DFT results

Formula	Symmetry	Theory	Result
Sc$_2$Fe$_3$Ru	P6$_3$/mmc	DFT (PBEsol)	unit cell volume 166.6 Å³; number of atoms in the cell 12
HfSe$_2$Br$_2$	P-1	r²SCAN+D3(BJ)	cell volume V 276.3 Å³; number of formula units Z 2
Pt$_2$Cu$_5$	C2/c	MEAM (force field)	cell volume 359.7 Å³; number of formula units Z 4; volume per atom 12.85 Å³
Mg$_2$ScBiO$_6$	R3	MS0	cell volume V (hexagonal axes) 348.7 Å³; number of atoms in the cell 30
GeZr$_2$O$_6$	P-3m1	DFT (PBE)	conventional cell volume 95.70 Å³; number of atoms in the cell 9
Ni$_3$HfO$_5$	P2$_1$/m	r²SCAN+U	volume of the conventional unit cell (72 atoms) 753.1 Å³
BaSrZrSnO$_6$	F-43m	r2SCAN meta-GGA	volume of the conventional unit cell 565.6 Å³; number of formula units Z 4
cadmium thiogallate (CdGa$_2$S$_4$)	-	PET-OMAD-S (machine-learned potential)	conventional cell volume (14 atoms) 310.8 Å³
CoNi$_5$Sn$_2$	Amm2	r2SCAN meta-GGA	unit cell volume (16 atoms) 202.6 Å³
Hf$_2$SiN$_4$	Cc	DFT (PBEsol)	unit cell volume 320.7 Å³; number of formula units Z 4
TiCl3	C2/m	r²SCAN+rVV10	unit cell volume (32 atoms) 830.4 Å³; volume per atom 25.95 Å³
K2NpHfS4	P2/m	r2SCAN meta-GGA	volume of the unit cell 196.8 Å³; number of formula units Z 1
Rb$_{14}$S	R-3	r2SCAN meta-GGA	volume of the conventional unit cell (hexagonal axes, 45 atoms) 3906 Å³
LuRu2BP	Cmcm	HSE06 hybrid DFT	unit cell volume (Z = 4) 288.8 Å³; volume per atom 14.44 Å³
Na3Si17	Fd-3m	r2SCAN meta-GGA	volume of the conventional unit cell 3181 Å³; number of formula units Z 8
K$_2$Ag$_2$TiS$_4$	C2	r2SCAN meta-GGA	unit cell volume 932.4 Å³; number of atoms in the cell 36; volume per atom 25.90 Å³